Computed values

Calculations on SrNi$_{2}$Al$_{2}$O$_{6}$ (I4/mcm, tetragonal) with DFT (r2SCAN) yield a net moment per formula unit of 0.00 μB. With DFT (PBE), we obtain for CeEuAl$_{2}$O$_{6}$ (P4/mmm, tetragonal) a net moment per formula unit of 7.0 μB. With DFT (r2SCAN), we obtain for NaV$_{3}$O$_{6}$ (P2$_{1}$/c, monoclinic) a net moment per formula unit of 4.0 μB. With DFT (PBEsol), we obtain for LiSmCu2P2 (P-3m1) (remark: other calculations of this phase find no net moment) a net moment per formula unit of 5.30 μB. With DFT (r2SCAN), we obtain for ScBC (Cmcm, orthorhombic) a net moment per formula unit of 0.00 μB. Calculations on TlCuHgI$_{4}$ (I$\bar{4}$, tetragonal) with hybrid DFT (HSE06) yield a net moment per formula unit of 0.00 μB. Calculations on Ag2CdSnTe2Se2 (Fmm2) with r2SCAN+rVV10 yield a net moment per formula unit of 0.00 μB. With hybrid DFT (HSE06), we obtain for NaMn11Ge11O32(CO4) (P1) (remark: the magnetic order is undecided) a net moment per formula unit of 4.00 μB. Calculations on Rb$_{2}$MgF$_{6}$ (P2/m, monoclinic) with PBE0 yield a net moment per formula unit of 0.00 μB. Calculations on PbCu$_{2}$CdTe$_{3}$S (Cm, monoclinic) with r2SCAN+rVV10 yield a net moment per formula unit of 0.00 μB. With r2SCAN+rVV10, we obtain for Nb$_{3}$S$_{4}$ (P6$_{3}$/m, hexagonal) a net moment per formula unit of 0.00 μB. Calculations on ScPt5Si (P4/mmm) with DFT (PBEsol) yield a net moment per formula unit of 0.00 μB. With hybrid DFT (HSE06), we obtain for K2MnFCl4 (P4/mmm) (remark: another spin order may be lower) a net moment per formula unit of 4.0 μB. Calculations on AgBi2F12 (P-1) with r2SCAN+rVV10 yield a net moment per formula unit of 0.00 μB. With DFT (PBE), we obtain for Y$_{3}$Al (Pm$\bar{3}$m, cubic) a net moment per formula unit of 0.00 μB. With r2SCAN+U, we obtain for NiPdAu$_{2}$O$_{4}$ (C2/m, monoclinic) a net moment per formula unit of 0.00 μB.